Simulation summary

Crystal  Space group  Case  Method  Remark  Result
Zr2ON2  P1  positive charge carriers (holes)  HSE06 + spin-orbit coupling  -  Seebeck coefficient at 300 K (doping 1e+18 per cm³) 592 μV/K; Seebeck coefficient at 300 K (doping 1e+19 per cm³) 395 μV/K; Seebeck coefficient at 300 K (doping 1e+20 per cm³) 206 μV/K; Seebeck coefficient at 300 K (doping 1e+21 per cm³) 61 μV/K
Ba2FeReO6  I4/mmm  -  r²SCAN+U  -  sizes of spin moments (with spin-orbit coupling, Fe) 3.46 μB; sizes of spin moments (with spin-orbit coupling, Re) 0.42 μB; net spin moment (with spin-orbit coupling) 3.03 μB per formula unit
trinickel boride  Pnma  -  r²SCAN  -  plasma energy 3.6 eV; root mean square Fermi speed 0.27 ×10⁶ m/s; coupling weighted logarithmic mean phonon energy 23 meV; coupling weighted root mean square phonon energy 31 meV; lambda times mean square phonon energy 190 meV²; phonon energy below which half of lambda lies 22 meV
spinel cobalt ferrite  Fd-3m  -  Boltzmann equation in r²SCAN  -  share of the lattice thermal conductivity that is tunnelling between modes at 300 K by the Boltzmann equation in r2SCAN 4.00 %; mean width of the phonons, as a share of their frequency, in r2SCAN at 300 K 2.4 %
strontium magnesium bismuth antimonide (Sr2MgBiSb)  Cmc21  -  r²SCAN+rVV10  -  hole mass (along a) 0.56 m_e; hole mass (along c) 0.64 m_e; hole mass (along b) 0.78 m_e
YSc4Pd5 intermetallic  P4/mmm  -  r²SCAN  -  volume 18.5 Å³ per atom
EuB5O7F3  Cmc21  -  r²SCAN shifted to the HSE06 gap  -  onset of direct absorption at 1 per μm 4.90 eV; calculated onset above band gap 0.90 eV; onset of direct absorption at 10 per μm 5.05 eV; direct absorption at 589 nm 0.00 per μm; efficiency of an ideal solar cell 0.5 μm thick by direct absorption 0.0 %
thallium bismuth plutonium telluride (Tl3BiPu2Te6)  C2/m  -  r²SCAN+rVV10  -  electron mass (at 2° from a) 5.0 m_e; electron mass (at 2° from the normal to the ab plane) 24 m_e; electron mass (along b) 28 m_e
Sr2CuAu4Ga3 intermetallic  P-4m2  -  r²SCAN  -  mean Bader basin volume (Sr) 18.9 Å³; mean Bader basin volume (Cu) 15.8 Å³; mean Bader basin volume (Au) 26.8 Å³; mean Bader basin volume (Ga) 16.7 Å³
Hf2MoNi  P4/mmm  on the lattice of Hf2MoPd  r²SCAN  doubtful: differences from other cells or methods may come from unequal k-meshes, smearings or other settings  lowest optical phonon at the zone centre (negative if imaginary) 67.86 cm⁻¹
hafnium ruthenium telluride (HfRuTe)  F-43m  -  Meep, on r²SCAN with the gap of HSE06  -  wire-grid extinction ratio at 365 nm 48.9 dB; wire-grid transmittance at 365 nm 51 %
Ga2Al2Sb2O9  Pbam  -  r²SCAN  -  bulk over shear modulus 1.72; longitudinal sound speed 6.34 km/s; transverse sound speed 3.63 km/s; mean sound speed 4.03 km/s; Debye temperature 522 K; minimum lattice thermal conductivity 1.4 W/(m K)
cesium actinium uranium oxide (Cs2AcU3O12)  R-3m  -  r²SCAN  -  magnetisation 0.033 T; spin polarisation at Fermi level -92 %
(NH4)2MnF6  P63mc  -  HSE  -  sizes of the largest moments within atomic spheres (Mn) 2.54 μB
La4Sb2N2Se  C2/m  -  r²SCAN+rVV10  -  field gradient Vzz (Sb) 43.7 ×10²¹ V/m²; field gradient's asymmetry (Sb) 0.02; quadrupole coupling size (Sb) 574 MHz; highest NQR line (Sb) 172 MHz; field gradient Vzz (N) -1.09 ×10²¹ V/m²; field gradient's asymmetry (N) 0.37
C28H24Cu2N6O12  P-1  -  r²SCAN+rVV10 shifted to the HSE06 gap  -  refractive index at 589 nm (at 18° from a) 1.54; refractive index at 589 nm (at 18° from c) 1.94; refractive index at 589 nm (at 47° from b) 2.07